Computed values

| crystal | symmetry | theory | remark | result |
|---|---|---|---|---|
| Ba₂Zn₂PSbF₂ | P4mm, no. 99 | PET-MAD-S 1.6 (machine-learned potential) | - | elastic constant C44 34.45 GPa; Poisson's ratio (Hill average) 0.264; longitudinal speed of sound in a polycrystal 4.007 km/s; transverse speed of sound in a polycrystal 2.270 km/s; elastic Debye temperature 267.5 K |
| Nb₄InGaC₂ | P6̄m2, no. 187 | PET-MAD-S 1.6 (machine-learned potential) | - | elastic constant C44 98.72 GPa; Poisson's ratio (Hill average) 0.259; longitudinal speed of sound in a polycrystal 5.752 km/s; transverse speed of sound in a polycrystal 3.282 km/s; elastic Debye temperature 438.8 K |
| In₂Ga₃P₃Bi₂ | R3m, no. 160 | PET-MAD-S 1.6 (machine-learned potential) | - | elastic constant C44 24.25 GPa; Poisson's ratio (Hill average) 0.298; longitudinal speed of sound in a polycrystal 3.860 km/s; transverse speed of sound in a polycrystal 2.071 km/s; elastic Debye temperature 230.3 K |
| In₃Ga₃Sb₄As₂ | P3m1, no. 156 | PET-MAD-S 1.6+D3(BJ) (machine-learned potential) | - | elastic constant C44 21.27 GPa; Poisson's ratio (Hill average) 0.285; Vickers hardness (empirical estimate) 3.845 GPa; longitudinal speed of sound in a polycrystal 3.880 km/s; transverse speed of sound in a polycrystal 2.128 km/s; elastic Debye temperature 229.1 K |
| Ta₂NbMoC₃ | R3m, no. 160 | SevenNet-l3i5 (machine-learned potential) | - | elastic constant C44 89.41 GPa; Poisson's ratio (Hill average) 0.335; longitudinal speed of sound in a polycrystal 5.849 km/s; transverse speed of sound in a polycrystal 2.910 km/s; elastic Debye temperature 419.9 K |
| In₆P₂AsSb₃ | P3m1, no. 156 | r2SCAN | - | elastic constant C44 20.64 GPa; Poisson's ratio (Hill average) 0.296; Vickers hardness (empirical estimate) 3.658 GPa; longitudinal speed of sound in a polycrystal 3.953 km/s; transverse speed of sound in a polycrystal 2.129 km/s; elastic Debye temperature 225.6 K |
| GaPSiTe | P3m1 | rev-vdW-DF2 | - | elastic constant C44 11.85 GPa; Poisson's ratio (Hill average) 0.236 |
| MgAg2SnSe4 | I-42m | PBEsol | - | elastic constant C44 18.60 GPa; Poisson's ratio (Hill average) 0.386; longitudinal speed of sound in a polycrystal 3.619 km/s; transverse speed of sound in a polycrystal 1.559 km/s; elastic Debye temperature 175.4 K |
| RaTe₃ | P4̄2₁m, no. 113 | PET-MAD-S 1.6 (machine-learned potential) | doubtful: it relaxed to a cell whose proportions differ from the given one's by over 8% | elastic constant C44 18.06 GPa; Poisson's ratio (Hill average) 0.258; longitudinal speed of sound in a polycrystal 2.640 km/s; transverse speed of sound in a polycrystal 1.508 km/s; elastic Debye temperature 147.3 K |
| LiHfPtIn | F-43m | PBEsol | - | elastic constant C44 105.1 GPa; Poisson's ratio (Hill average) 0.277; longitudinal speed of sound in a polycrystal 4.368 km/s; transverse speed of sound in a polycrystal 2.427 km/s; elastic Debye temperature 315.0 K |
| Ti₂Co₃Ni₄Al₅ | P4mm, no. 99 | PET-OMat-S (machine-learned potential) | - | elastic constant C44 98.21 GPa; Poisson's ratio (Hill average) 0.329 |
| Ta₃Mo₅ | P4/mmm, no. 123 | PET-MAD-S 1.6 (machine-learned potential) | - | elastic constant C44 85.14 GPa; Poisson's ratio (Hill average) 0.286; longitudinal speed of sound in a polycrystal 4.912 km/s; transverse speed of sound in a polycrystal 2.688 km/s; elastic Debye temperature 350.4 K |
| SrNiCu₂ | R3m, no. 160 | PET-OMat-S (machine-learned potential) | - | elastic constant C44 12.98 GPa; Poisson's ratio (Hill average) 0.308; longitudinal speed of sound in a polycrystal 4.033 km/s; transverse speed of sound in a polycrystal 2.125 km/s; elastic Debye temperature 263.1 K |
| HfCo₂ZnGe₂ | P3̄m1, no. 164 | MACE-MPA-0 (machine-learned potential) | - | elastic constant C44 57.96 GPa; Poisson's ratio (Hill average) 0.332; longitudinal speed of sound in a polycrystal 4.640 km/s; transverse speed of sound in a polycrystal 2.328 km/s; elastic Debye temperature 319.7 K |
| TaSc2Ru3 | P4/mmm | PET-MAD-S 1.6 (machine-learned potential) | - | elastic constant C44 66.45 GPa; Poisson's ratio (Hill average) 0.247; longitudinal speed of sound in a polycrystal 5.263 km/s; transverse speed of sound in a polycrystal 3.052 km/s; elastic Debye temperature 398.1 K |
| Sr₃Mg₂Ag₂Sb₄ | P3̄m1, no. 164 | PBEsol | - | elastic constant C44 27.91 GPa; Poisson's ratio (Hill average) 0.239; longitudinal speed of sound in a polycrystal 3.946 km/s; transverse speed of sound in a polycrystal 2.311 km/s; elastic Debye temperature 249.7 K |
| ScPdAgZn | F4̄3m, no. 216 | HSE06 | - | elastic constant C44 46.59 GPa; Poisson's ratio (Hill average) 0.376; longitudinal speed of sound in a polycrystal 4.261 km/s; transverse speed of sound in a polycrystal 1.900 km/s; elastic Debye temperature 248.8 K |
| ordered ZnSe₀.₅Te₀.₅ | P3m1, no. 156 | PET-OMAD-S (machine-learned potential) | - | elastic constant C44 20.86 GPa; Poisson's ratio (Hill average) 0.302; longitudinal speed of sound in a polycrystal 3.980 km/s; transverse speed of sound in a polycrystal 2.121 km/s; elastic Debye temperature 240.7 K |
| TiGa₂Al | I4/mmm, no. 139 | PET-OMat-S (machine-learned potential) | - | elastic constant C44 69.45 GPa; Poisson's ratio (Hill average) 0.206; longitudinal speed of sound in a polycrystal 5.727 km/s; transverse speed of sound in a polycrystal 3.484 km/s; elastic Debye temperature 457.3 K |
| KLiRhF₆ | P312, no. 149 | SevenNet-0 (machine-learned potential) | - | elastic constant C44 12.60 GPa; Poisson's ratio (Hill average) 0.319; longitudinal speed of sound in a polycrystal 3.635 km/s; transverse speed of sound in a polycrystal 1.874 km/s; elastic Debye temperature 249.0 K |
| FeOsRhGe | F4̄3m, no. 216 | HSE06 | - | elastic constant C44 112.8 GPa; largest spin moment on one atom 3.575 μB; Poisson's ratio (Hill average) 0.345; longitudinal speed of sound in a polycrystal 5.251 km/s; transverse speed of sound in a polycrystal 2.554 km/s; elastic Debye temperature 358.8 K |
| BaSnV₂O₈ | P3̄m1, no. 164 | PET-OMat-S (machine-learned potential) | - | elastic constant C44 17.89 GPa; Poisson's ratio (Hill average) 0.338; longitudinal speed of sound in a polycrystal 4.906 km/s; transverse speed of sound in a polycrystal 2.426 km/s; elastic Debye temperature 313.9 K |
| Cd₅OSe₄ | I4̄m2, no. 119 | PET-OMAD-S (machine-learned potential) | - | elastic constant C44 16.84 GPa; Poisson's ratio (Hill average) 0.390; longitudinal speed of sound in a polycrystal 3.595 km/s; transverse speed of sound in a polycrystal 1.525 km/s; elastic Debye temperature 175.3 K |
| RuCoCu₂Al₆ | P3m1, no. 156 | PET-OMat-S (machine-learned potential) | - | elastic constant C44 69.22 GPa; Poisson's ratio (Hill average) 0.262; longitudinal speed of sound in a polycrystal 6.529 km/s; transverse speed of sound in a polycrystal 3.705 km/s; elastic Debye temperature 499.5 K |